orthorhombic Y2TiO5 [Pnma], interstitial Al | r²SCAN, against HSE06's band edges | acceptor CTL w.r.t. VBM 4.66 eV | trap depth of the deepest defect level, relative to the nearest band edge 1.51 eV
Cs₂VF₆ [Immm] | r²SCAN+U | electron DOS mass m_de 13 m_e | effective DOS N_c (T = 300 K) 1.2e+21 cm^-3 | energy of the next same-spin conduction band above the lowest conduction band 0.00 eV | energy distance to the bottom of the conduction band of opposite spin 0.72 eV | hole density-of-states effective mass 18 m_e | effective density of states in the valence band at 300 K 1.9e+21 cm^-3
Ta₃I₇ [Cmce] | r²SCAN+rVV10 | monolayer thickness excluding van der Waals radii 6.69 Å | layer strain upon isolation from the bulk -0.4 % | repeat distance per layer in the bulk 7.29 Å | nearest atom-pair distance across the interlayer gap 3.89 Å
La₂Fe [C2/m] | r2SCAN meta-GGA | μ_0M_s 0.24 T | spin polarisation at the Fermi level 10 %
HfPdGa [P-62c] | r2SCAN meta-GGA | Hf phonon band center 107 cm^-1 | Pd phonon band center 143 cm^-1 | Ga phonon band center 162 cm^-1
GaAl2PAs2 [Imm2], -1% biaxial strain in the (100) plane | GW (G0W0 from PBEsol) | calculated bandgap 1.93 eV
Bi₅CuS₈ [C2], at 300 K | r2SCAN meta-GGA | median speed of heat-carrying phonons along the highest-κ direction 1.3 km s⁻¹ | median lifetime of heat-carrying phonons along the direction of highest thermal conductivity 9.8 ps
ScGa₃O₆ [R-3] | r2SCAN meta-GGA | density 5.73 g/cm3 | atomisation energy per atom 5.44 eV per atom